Q: What does r2SCAN give for Sc$_8$Zn$_3$B$_{12}$ in Imm2?
A: The unit cell volume is 537.7 Å³ and the number of atoms in the cell is 46.

Q: What does r2SCAN give for Mg$_3$Rh$_4$Cu in Pmmm?
A: The unit cell volume (8 atoms) is 113.2 Å³.

Task: estimate the AM05 result for PbZn$_4$SSe$_4$ in R3m.
Answer: unit cell volume (hexagonal axes) 752.3 Å³ and number of atoms in the cell 30

Q: What does r2SCAN+rVV10 give for Ag$_2$GeTeSe$_2$ in Imm2?
A: The unit cell volume (Z = 2) is 325.6 Å³.

Q: What does r2SCAN+SOC give for Mo5CuAl2 in P-4m2?
A: The unit cell volume (Z = 1) is 119.4 Å³ and the volume per atom is 14.93 Å³.

Q: What does r2SCAN give for Zr$_3$Rh$_2$Cu in P4/mmm?
A: The unit cell volume (6 atoms) is 105.1 Å³.

Task: estimate the MACE-MPA-0 (machine-learned potential) result for CaNi2P2 in I4/mmm.
Answer: unit cell volume (10 atoms) 143.1 Å³

Task: estimate the r2SCAN result for Rh$_2$Pd$_{13}$ in P$\bar{1}$.
Answer: unit cell volume 223.1 Å³, number of atoms in the cell 15 and volume per atom 14.88 Å³

Task: estimate the GFN1-xTB (tight binding) result for InGa$_2$As$_3$ in I$\bar{4}$m2.
Answer: unit cell volume (Z = 2) 294.3 Å³

Q: What does PBEsol give for Ti2NbTaN4 in Cmmm?
A: The unit cell volume (16 atoms) is 159.2 Å³ and the volume per atom is 9.949 Å³.

Q: What does r2SCAN give for Mg$_2$Ni$_3$FeO$_8$ in R3m?
A: The unit cell volume (hexagonal axes) is 415.8 Å³ and the number of atoms in the cell is 42.

Q: What does LDA give for Ga4AlNSb4 in Cm?
A: The unit cell volume (20 atoms) is 478.3 Å³ and the volume per atom is 23.91 Å³.

Q: What does r2SCAN give for YPt$_5$ in F$\bar{4}$3m?
A: The unit cell volume (24 atoms) is 416.9 Å³.

Q: What does r2SCAN+D4 give for paratellurite (TeO$_2$)?
A: The unit cell volume is 176.6 Å³ and the number of atoms in the cell is 12.

Q: What does PBE give for CdBe3Te4 in I-42m?
A: The unit cell volume (Z = 2) is 410.1 Å³.

Task: estimate the SOGGA11 result for rock salt HfN in Fm$\bar{3}$m.
Answer: unit cell volume 92.42 Å³, number of formula units Z 4 and volume per atom 11.55 Å³